Calculated properties

* HfTaFe4 (P63mc): LDA total magnetic moment 4.68 μB per formula unit
* LaHgGa (P6$_3$mc): r2SCAN net magnetic moment 0.00 μB per formula unit